Ga$_{2}$AsP(100) [zincblende (110)] with a V$_{3}$Sb(110) overlayer by r2SCAN+rVV10 → minimum interfacial distance 2.31 Å, interface dipole (ID) -1.11 eV
Fddd TiSi2(010) on Pmn21 Te2SO7(010) by r2SCAN+rVV10 → minimum interfacial distance 2.02 Å, interface dipole (ID) -0.45 eV
cubic GeTe(100) with a LaBi(100) overlayer by r2SCAN+rVV10 → minimum interfacial distance 2.88 Å, interface dipole (ID) -0.57 eV
Rb$_{2}$CaH$_{4}$(001) with a Na(100) overlayer by r2SCAN+rVV10 → minimum interfacial distance 2.27 Å, interface dipole (ID) 1.54 eV
Pmmn RuB2(110) on P-3m1 CaZn2P2(0001), fit 3 by r2SCAN+rVV10 → minimum interfacial distance 2.08 Å, interface dipole (ID) 1.47 eV
Al$_{4}$C$_{3}$(0001) with a NbRu(110) overlayer by r2SCAN+rVV10 → minimum interfacial distance 2.29 Å, interface dipole (ID) 1.36 eV
P6/mmm NbB2(10-11) on R-3c Ga2O3(0001) by r2SCAN+rVV10 → minimum interfacial distance 2.08 Å, interface dipole (ID) -0.46 eV
GeSb$_{2}$Te$_{4}$(0001) with a Ta$_{4}$AlC$_{3}$(0001) overlayer by r2SCAN+rVV10 → minimum interfacial distance 2.75 Å, interface dipole (ID) 0.739 eV
MgPdF$_{6}$(01$\bar{1}$2) with a trigonal SiO$_{2}$(10$\bar{1}$0) overlayer by r2SCAN+rVV10 → minimum interfacial distance 1.67 Å
cubic ZnS(110) with a RuB$_{2}$(001) overlayer, lattice match 2 by r2SCAN+rVV10 → minimum interfacial distance 2.36 Å, interface dipole (ID) -1.31 eV
Pnma Ir2Si(001) on C2/m NbAs2(001) by r2SCAN+rVV10 → minimum interfacial distance 2.41 Å, Φ(Ir$_{2}$Si) − Φ(NbAs$_{2}$) 1.03 eV
Pm-3m TmIn3(100) on Fm-3m CaO(100) by r2SCAN+rVV10 → minimum interfacial distance 2.16 Å, interface dipole (ID) 2.48 eV
Fm-3m VN(100) on P63/mmc BN(0001) by r2SCAN+rVV10 → minimum interfacial distance 3.07 Å, interface dipole (ID) 0.42 eV
Ba$_{2}$ZnBi$_{2}$(010) with a LuRh$_{2}$(100) overlayer by r2SCAN+rVV10 → minimum interfacial distance 2.74 Å, interface dipole (ID) 1.75 eV
PbSe(100) with a TiAlN$_{2}$(001) [rock salt (100)] overlayer by r2SCAN+rVV10 → minimum interfacial distance 2.81 Å
tetragonal GeO$_{2}$(101) with an YIr$_{2}$(111) overlayer by r2SCAN+rVV10 → minimum interfacial distance 2.14 Å, interface dipole (ID) -1.85 eV
ScNiBi(110) with a LaCu$_{2}$(10$\bar{1}$0) overlayer by r2SCAN+rVV10 → minimum interfacial distance 2.33 Å, interface dipole (ID) 0.16 eV
NiSb(0001) with a PtSi(011) overlayer by r2SCAN+rVV10 → minimum interfacial distance 2.26 Å
AgCu$_{2}$PS$_{4}$(010) with a PtSe$_{2}$(0001) overlayer by r2SCAN+rVV10 → minimum interfacial distance 2.54 Å, interface dipole (ID) -0.24 eV
GaAs(100) with a SnF$_{4}$(001) overlayer by r2SCAN+rVV10 → minimum interfacial distance 1.91 Å, interface dipole (ID) 1.72 eV
AlInN$_{2}$(010) [wurtzite (10-10)] with a trigonal SiO$_{2}$(10$\bar{1}$0) overlayer by r2SCAN+rVV10 → minimum interfacial distance 1.76 Å
K$_{2}$PtS$_{2}$(011) with an YbSi$_{2}$(10$\bar{1}$1) overlayer by r2SCAN+rVV10 → minimum interfacial distance 3.08 Å, interface dipole (ID) 1.67 eV
monoclinic HfO$_{2}$(11$\bar{1}$) with a PtCoO$_{2}$(01$\bar{1}$2) overlayer by r2SCAN+rVV10 → minimum interfacial distance 1.87 Å, interface dipole (ID) 0.17 eV
La$_{2}$Si$_{2}$O$_{7}$(011) with a Pt$_{3}$Ge(112) overlayer by r2SCAN+rVV10 → minimum interfacial distance 1.96 Å, interface dipole (ID) 3.02 eV
hexagonal CdS(10$\bar{1}$0) with a MnIr(110) overlayer by r2SCAN+rVV10 → minimum interfacial distance 2.33 Å, interface dipole (ID) -0.03 eV
SrZnO$_{2}$(001) with a SrAg$_{5}$(0001) overlayer by r2SCAN+rVV10 → minimum interfacial distance 2.34 Å, interface dipole (ID) 0.534 eV
GeSb$_{2}$Te$_{4}$(0001) with a Nb(110) overlayer by r2SCAN+rVV10 → minimum interfacial distance 2.74 Å, interface dipole (ID) 0.156 eV
BaTiF$_{6}$(11$\bar{2}$0) with a Li(100) overlayer by r2SCAN+rVV10 → minimum interfacial distance 1.84 Å, interface dipole (ID) -1.43 eV
monoclinic Ga$_{2}$O$_{3}$(100) with a monoclinic MoO$_{2}$(010) overlayer by r2SCAN+rVV10 → minimum interfacial distance 2.45 Å, interface dipole (ID) -0.235 eV
KInTe$_{2}$(100) with a HfH$_{2}$(101) overlayer by r2SCAN+rVV10 → minimum interfacial distance 2.58 Å, interface dipole (ID) -0.16 eV
Ta$_{2}$O$_{5}$(100) with an YH$_{2}$(111) overlayer by r2SCAN+rVV10 → minimum interfacial distance 2.00 Å, interface dipole (ID) -1.65 eV
P-3m1 ZrTe2(0001) on Pmc21 AlInN2(110) [wurtzite (10-10)] by r2SCAN+rVV10 → minimum interfacial distance 2.69 Å, interface dipole (ID) 0.10 eV